DFT results

| Crystal | Space group | System | Method | Result |
|---|---|---|---|---|
| RuNb5 | #123 | - | MACE-MPA-0 (machine-learned potential) | lowest optical phonon at the zone centre (negative if imaginary) 78.42 cm⁻¹ |
| TaN | P-62m | +0.8% biaxial strain in the (0001) plane | DFT-r2SCAN | lowest optical phonon at the zone centre (negative if imaginary) 147.8 cm⁻¹ |
| CoZn2MnSe4 | #111 | +1.5% uniaxial strain along [001], other dimensions held | DFT-HSE06 | lowest optical phonon at the zone centre (negative if imaginary) 65.13 cm⁻¹ |
| Nb4C2SeSTe2 | Cm | - | r²SCAN+D3(BJ) | lowest optical phonon at the zone centre (negative if imaginary) 95.08 cm⁻¹ |
| ZnV3 | #123 | - | PET-OMat-S (machine-learned potential) | lowest optical phonon at the zone centre (negative if imaginary) 169.0 cm⁻¹ |
| Sc2Te3 | C2/c | at 2 GPa | DFT-PBEsol | lowest optical phonon at the zone centre (negative if imaginary) 42.85 cm⁻¹ |
| Mg2HgZn2Se5 | I-4m2 | at 0.5 GPa | DFT-PBEsol | lowest optical phonon at the zone centre (negative if imaginary) 27.32 cm⁻¹ |
| Li2KAs | #160 | - | DFT-PBEsol | lowest optical phonon at the zone centre (negative if imaginary) 59.88 cm⁻¹; lattice thermal conductivity across the c axis at 300 K 3.224 W/(m K) |
| Mg3BN3 | P4/mmm | -1.5% biaxial strain in the (001) plane | vdW-DF-cx | lowest optical phonon at the zone centre (negative if imaginary) 145.3 cm⁻¹ |
| Hf3Cu2 | I4/mmm | at 4 GPa | DFT-HSE06 | lowest optical phonon at the zone centre (negative if imaginary) 87.41 cm⁻¹ |
| In3Pd2 | #164 | - | DFT-r2SCAN | lowest optical phonon at the zone centre (negative if imaginary) 90.24 cm⁻¹ |
| FeVNb | #74 | on the lattice of NbMnFe | DFT-PBEsol | lowest optical phonon at the zone centre (negative if imaginary) 137.8 cm⁻¹ |
| Al2Nb2Zr | #127 | - | DFT-PBEsol | lowest optical phonon at the zone centre (negative if imaginary) 109.3 cm⁻¹ |
| PbHf | #63 | - | N12 | lowest optical phonon at the zone centre (negative if imaginary) 13.43 cm⁻¹ |
| BiSnAg2In | #12 | - | MACE-MPA-0 (machine-learned potential) | lowest optical phonon at the zone centre (negative if imaginary) 18.58 cm⁻¹ |
| Fe2LaC2 | #139 | +4.5% biaxial strain in the (001) plane, other dimensions held | DFT-PBEsol | lowest optical phonon at the zone centre (negative if imaginary) 83.47 cm⁻¹ |